Simulation summary

Calculations on Au2Al2Se3S (space group P1, #1) with SevenNet-0 (machine-learned potential) yield a cell volume of 175.2 Å³, a number of formula units Z of 1 and a volume per atom of 21.90 Å³.

With DFT (PBEsol), we obtain for CCoTS (space group C2, #5) a cell volume (16 atoms) of 301.0 Å³.

With DFT (r2SCAN), we obtain for Ta6W4CuRh (space group I4/mmm, #139) a cell volume (Z = 2) of 394.7 Å³.

Calculations on Y2HfAs3 (space group I4/mmm) with DFT (r2SCAN) yield a cell volume (Z = 2) of 272.8 Å³.